Computed values

La-Zn-Al-In compound La₄Zn₄Al₃In (Pm, monoclinic) | r2SCAN | unit-cell volume (12 atoms) 284.1 Å³
vanadium tantalum carbide VTaC₂ (P6̄, hexagonal) | LDA | cell volume V 125.7 Å³ | number of formula units Z 3 | volume per atom 10.47 Å³
Ba-Mg-Cd compound BaMg₃Cd₂ (P6/mmm, hexagonal) | PBEsol | volume of the unit cell 160.3 Å³ | number of formula units Z 1
UAsS (P4/nmm, tetragonal) | rVV10 | cell volume V 128.8 Å³ | number of formula units Z 2
alpha-CaAlF₅ | r2SCAN | cell volume (Z = 4) 365.7 Å³ | volume per atom 13.06 Å³
SiGe (P6̄m2, hexagonal) | GFN1-xTB (tight binding) | conventional cell volume (4 atoms) 92.72 Å³
La-Ir compound LaIr₂ (Fd3̄m, cubic) | r2SCAN | unit cell volume (Z = 8) 456.9 Å³
BaMgYTaO₆ (F4̄3m, cubic) | PBEsol | cell volume V (40 atoms) 501.3 Å³ | volume per atom 12.53 Å³